Task: estimate the revTPSS result for Au3NbSe3Te (space group R3m) (remark: doubtful: it includes the strain energy of another functional's geometry).
Answer: energy of formation -0.22 eV per atom

Task: estimate the r2SCAN+U result for rhombohedral Mn₃YBa₄O₁₂ (space group R3̄m).
Answer: energy of formation -2.71 eV per atom

Task: estimate the PBEsol result for orthorhombic MnKO₂ (space group Cmcm).
Answer: energy of formation -1.59 eV per atom

Q: What does r2SCAN give for monoclinic Pd₂Ni₂Zr₂HfP₄ (space group Pm)?
A: The energy of formation is -1.06 eV per atom.

Task: estimate the r2SCAN result for CaSnP4O12 (space group C2/c).
Answer: energy of formation -2.37 eV per atom

Q: What does r2SCAN give for trigonal CoSrIO₆ (space group P312)?
A: The energy of formation is -1.41 eV per atom.

Task: estimate the r2SCAN+D3(BJ)-ATM result for orthorhombic ordered Hg₀.₂₅Zn₀.₇₅Se₀.₂₅Te₀.₇₅ (space group Pmm2).
Answer: energy of formation -0.49 eV per atom

Q: What does PBEsol give for monoclinic CrSrO₄ (space group P2₁/c)?
A: The energy of formation is -2.46 eV per atom.
As measured, CrSrO4 (P21/c) has a formation enthalpy of -1435 kJ/mol (monoclinic).

Q: What does r2SCAN give for tetragonal V₂ScYO₈ (space group I4̄m2)?
A: The energy of formation is -3.20 eV per atom.

Q: What does r2SCAN+rVV10 give for triclinic PtZnAg₂S₄ (space group P1)?
A: The energy of formation is -0.40 eV per atom.

Q: What does r2SCAN give for cubic SnCuSc (space group F4̄3m)?
A: The energy of formation is -0.61 eV per atom.

Q: What does r2SCAN give for tetragonal NiCoZr₄ (space group I422)?
A: The energy of formation is -0.23 eV per atom.

Task: estimate the HSE06 result for tetragonal ordered CaPbAs₀.₅P₀.₅ (space group P4mm).
Answer: energy of formation -0.72 eV per atom

Task: estimate the optB86b-vdW result for hexagonal GaPdNb (space group P6₃/mmc).
Answer: energy of formation -0.44 eV per atom

Task: estimate the PET-OMAD-S (machine-learned potential) result for tetragonal Cu₄HfY (space group P4/mmm).
Answer: energy of formation -0.15 eV per atom

Q: What does r2SCAN give for orthorhombic Nb₂FeCaN₄ (space group Cmcm)?
A: The energy of formation is -1.06 eV per atom.

Q: What does r2SCAN give for tetragonal SnCdBeO₄ (space group I4̄)?
A: The energy of formation is -1.88 eV per atom.

Q: What does r2SCAN+rVV10 give for hexagonal BiBa₂Li₂P (space group P6̄m2)?
A: The energy of formation is -1.04 eV per atom.

Task: estimate the r2SCAN result for V3GaN (space group Cmcm).
Answer: energy of formation -0.77 eV per atom

Task: estimate the BLYP result for hexagonal LaBr₃ (space group P6₃/m).
Answer: energy of formation -2.06 eV per atom
In experiments on it, the formation enthalpy is -218.7 kcal/mol.

Task: estimate the r2SCAN result for monoclinic TiInMnSe₃ (space group P2₁/m).
Answer: energy of formation -0.91 eV per atom

Task: estimate the r2SCAN result for rhombohedral CoSbS₂ (space group R3̄m).
Answer: energy of formation -0.34 eV per atom

Task: estimate the MS2 result for ferruccite (NaBF4) (space group Cmcm).
Answer: energy of formation -2.91 eV per atom
When NaBF4 (Cmcm) is measured, the formation enthalpy is -1774 kJ/mol (single crystal, 298 K).

Q: What does r2SCAN give for Pt4ZnSi3 (space group Pm)?
A: The energy of formation is -0.70 eV per atom.